Q: What does HSE06+D3 give for krypton (Kr) (P63/mmc, No. 194)?
A: The cell volume is 111.2 Å³ and the number of atoms in the cell is 2.

Q: What does r²SCAN+D3(BJ)-ATM give for NbSiC2 (P3m1, No. 156)?
A: The cell volume (8 atoms) is 97.70 Å³.

Q: What does DFT-LDA give for BaCaTi2O6 (barium calcium titanium oxide) (P4/mmm, No. 123)?
A: The cell volume is 115.8 Å³, the number of formula units Z is 1 and the volume per atom is 11.58 Å³.

Q: What does HSE give for MgTi2Ta2O10 (P42/mnm)?
A: The cell volume is 327.9 Å³, the number of formula units Z is 2 and the volume per atom is 10.93 Å³.

Task: estimate the r²SCAN result for the Ag-Pt-Cu compound AgPtCu (P4/nmm, No. 129).
Answer: cell volume 87.58 Å³ and number of atoms in the cell 6

Q: What does r²SCAN+rVV10 give for AgGaSi2P4 (I-42m, No. 121)?
A: The cell volume (16 atoms) is 309.9 Å³.

Task: estimate the r²SCAN result for CaIn2TiO6 (calcium indium titanium oxide) (P42/mnm, No. 136).
Answer: cell volume 257.4 Å³ and number of formula units Z 2

Task: estimate the r²SCAN result for Zr4FeN2 (zirconium iron nitride) (Cmcm, No. 63).
Answer: cell volume (Z = 4) 423.6 Å³